DFT results

r2SCAN with spin–orbit coupling gives BaAgAuSe2 (space group #67) (remark: The undoped crystal's own electrons and holes change the coefficient by 10 μV/K or more up to 10¹⁸ per cm³ at 900 K, and the second set's often at heavier doping and lower temperature too. Those values hang on the gap, and on giving electrons and holes the same relaxation time. r2SCAN usually makes a gap too narrow. HSE06 gives these bands a gap of 1.26 eV) an intrinsic Seebeck coefficient along the a axis at 600 K of 513 μV/K, an intrinsic Seebeck coefficient along the a axis at 900 K of 366 μV/K, a Seebeck coefficient S_b of the undoped material at 600 K of -351 μV/K, a Seebeck coefficient S_b of the undoped material at 900 K of -294 μV/K, a Seebeck coefficient S_c of the undoped material at 600 K of -531 μV/K and a Seebeck coefficient S_c of the undoped material at 900 K of -423 μV/K.
r2SCAN with spin–orbit coupling gives Cu2TiS3 (space group C2/m) (remark: The undoped crystal's own electrons and holes change the coefficient by 10 μV/K or more up to 10¹⁹ per cm³ at 600 K and up to 10²⁰ at 900 K, and the second set's often at heavier doping and lower temperature too. Those values hang on the gap, and on giving electrons and holes the same relaxation time. r2SCAN usually makes a gap too narrow) a S (undoped, 300 K) of 178 μV/K.
HSE06 with spin–orbit coupling predicts that KP (space group #19) has an intrinsic Seebeck coefficient along the a axis at 900 K of -364 μV/K, a Seebeck coefficient S_b of the undoped material at 900 K of -201 μV/K and a Seebeck coefficient S_c of the undoped material at 900 K of -894 μV/K.
r2SCAN with spin–orbit coupling gives SrYAuTe3 (space group P21/m) (remark: The undoped crystal's own electrons and holes change the coefficient by 10 μV/K or more up to 10¹⁸ per cm³ at 600 K and up to 10¹⁹ at 900 K, and the second set's often at heavier doping and lower temperature too. Those values hang on the gap, and on giving electrons and holes the same relaxation time. r2SCAN usually makes a gap too narrow. HSE06 gives these bands a gap of 0.79 eV) an undoped Seebeck coefficient along the best-conducting direction at 300 K of 348 μV/K, an undoped Seebeck coefficient along the best-conducting direction at 600 K of 167 μV/K, an undoped Seebeck coefficient along the best-conducting direction at 900 K of 94 μV/K, a 300 K undoped thermopower along the axis of second-highest σ of -580 μV/K, a 600 K undoped thermopower along the axis of second-highest σ of -380 μV/K and a 900 K undoped thermopower along the axis of second-highest σ of -315 μV/K.
HSE06 with spin–orbit coupling gives YAgTe2 (space group P-421m) a S (undoped, 900 K) of 99 μV/K.
r2SCAN with spin–orbit coupling predicts that BeCdSn2As4 (space group I-42m) (remark: The undoped crystal's own electrons and holes change the coefficient by 10 μV/K or more up to 10¹⁹ per cm³ at 600 K and up to 10²⁰ at 900 K, and the second set's often at heavier doping and lower temperature too. Those values, of which some even have their sign reversed, hang on the gap, and on giving electrons and holes the same relaxation time. r2SCAN usually makes a gap too narrow. HSE06 gives these bands a gap of 0.60 eV) has an intrinsic Seebeck coefficient along the a axis at 300 K of -284 μV/K, an intrinsic Seebeck coefficient along the a axis at 600 K of -191 μV/K, an intrinsic Seebeck coefficient along the a axis at 900 K of -147 μV/K, a Seebeck coefficient S_c of the undoped material at 300 K of -294 μV/K, a Seebeck coefficient S_c of the undoped material at 600 K of -160 μV/K and a Seebeck coefficient S_c of the undoped material at 900 K of -103 μV/K.
r2SCAN with spin–orbit coupling gives arsenopyrite-type RuSbTe (space group #14) (remark: The undoped crystal's own electrons and holes change the coefficient by 10 μV/K or more up to 10¹⁸ per cm³ at 600 K and up to 10¹⁹ at 900 K, and the second set's often at heavier doping and lower temperature too. Those values hang on the gap, and on giving electrons and holes the same relaxation time. r2SCAN usually makes a gap too narrow. HSE06 gives these bands a gap of 1.05 eV) an undoped Seebeck coefficient along the best-conducting direction at 600 K of 178 μV/K, an undoped Seebeck coefficient along the best-conducting direction at 900 K of 55 μV/K, a 600 K undoped thermopower along the axis of second-highest σ of 290 μV/K, a 900 K undoped thermopower along the axis of second-highest σ of 188 μV/K, an undoped Seebeck coefficient along the third-best conducting direction at 600 K of 46 μV/K and an undoped Seebeck coefficient along the third-best conducting direction at 900 K of 19 μV/K.
r2SCAN with spin–orbit coupling predicts that Ag2GeTe3 (space group Cmc21) (remark: The undoped crystal's own electrons and holes change the coefficient by 10 μV/K or more up to 10¹⁸ per cm³ at 300 K, up to 10¹⁹ at 600 K and up to 10²⁰ at 900 K, and the second set's often at heavier doping and lower temperature too. Those values, of which some even have their sign reversed, hang on the gap, and on giving electrons and holes the same relaxation time. r2SCAN usually makes a gap too narrow. HSE06 gives these bands a gap of 0.44 eV) has an intrinsic Seebeck coefficient along the a axis at 300 K of -265 μV/K, an intrinsic Seebeck coefficient along the a axis at 600 K of -211 μV/K, an intrinsic Seebeck coefficient along the a axis at 900 K of -153 μV/K, a Seebeck coefficient S_b of the undoped material at 300 K of -124 μV/K, a Seebeck coefficient S_b of the undoped material at 600 K of -37 μV/K and a Seebeck coefficient S_b of the undoped material at 900 K of 22 μV/K.
HSE06 with spin–orbit coupling gives BaSn (space group Cmcm) a S (undoped, 300 K) of -3 μV/K, a S (undoped, 600 K) of -6 μV/K and a S (undoped, 900 K) of -12 μV/K.
r2SCAN with spin–orbit coupling gives Cu2SnS3 (space group Cmc21) (remark: The undoped crystal's own electrons and holes change the coefficient by 10 μV/K or more up to 10¹⁹ per cm³ at 300 K, up to 10²⁰ at 600 K and up to 10²⁰ at 900 K, and the second set's often at heavier doping and lower temperature too. Those values, of which some even have their sign reversed, hang on the gap, and on giving electrons and holes the same relaxation time. r2SCAN usually makes a gap too narrow. HSE06 gives these bands a gap of 0.70 eV) a Seebeck coefficient S_c of the undoped material at 300 K of -90 μV/K, a Seebeck coefficient S_c of the undoped material at 600 K of -63 μV/K and a Seebeck coefficient S_c of the undoped material at 900 K of -46 μV/K.
r2SCAN with spin–orbit coupling gives ZnIn2TeS3 (space group #1) an undoped Seebeck coefficient along the best-conducting direction at 900 K of -210 μV/K, a 900 K undoped thermopower along the axis of second-highest σ of -594 μV/K and an undoped Seebeck coefficient along the third-best conducting direction at 900 K of -818 μV/K.
r2SCAN with spin–orbit coupling gives BiSb3Te3S3 (space group Cm) (remark: The undoped crystal's own electrons and holes change the coefficient by 10 μV/K or more up to 10¹⁸ per cm³ at 300 K, up to 10¹⁹ at 600 K and up to 10¹⁹ at 900 K, and the second set's often at heavier doping and lower temperature too. Those values, of which some even have their sign reversed, hang on the gap, and on giving electrons and holes the same relaxation time. r2SCAN usually makes a gap too narrow. HSE06 gives these bands a gap of 0.27 eV) an undoped Seebeck coefficient along the third-best conducting direction at 300 K of 133 μV/K, an undoped Seebeck coefficient along the third-best conducting direction at 600 K of 151 μV/K and an undoped Seebeck coefficient along the third-best conducting direction at 900 K of 177 μV/K.
HSE06 with spin–orbit coupling gives Rb2PtTe2 (space group #71) a S (undoped, 900 K) of -369 μV/K.
HSE06 with spin–orbit coupling gives Hf3Pd4As4 (space group #6) an undoped Seebeck coefficient along the best-conducting direction at 300 K of -16 μV/K, an undoped Seebeck coefficient along the best-conducting direction at 600 K of -10 μV/K, an undoped Seebeck coefficient along the best-conducting direction at 900 K of 3 μV/K, a 300 K undoped thermopower along the axis of second-highest σ of -5 μV/K, a 600 K undoped thermopower along the axis of second-highest σ of -1 μV/K and a 900 K undoped thermopower along the axis of second-highest σ of -3 μV/K.
HSE06 with spin–orbit coupling predicts that ordered GeTe0.5Se0.5 (space group #26) has a S (undoped, 300 K) of 63 μV/K, a S (undoped, 600 K) of 74 μV/K and a S (undoped, 900 K) of 76 μV/K.
HSE06 with spin–orbit coupling gives Ca2GaGeP (space group #11) an undoped Seebeck coefficient along the best-conducting direction at 300 K of 318 μV/K, an undoped Seebeck coefficient along the best-conducting direction at 600 K of 168 μV/K, an undoped Seebeck coefficient along the best-conducting direction at 900 K of 118 μV/K, a 300 K undoped thermopower along the axis of second-highest σ of -286 μV/K, a 600 K undoped thermopower along the axis of second-highest σ of -181 μV/K and a 900 K undoped thermopower along the axis of second-highest σ of -133 μV/K.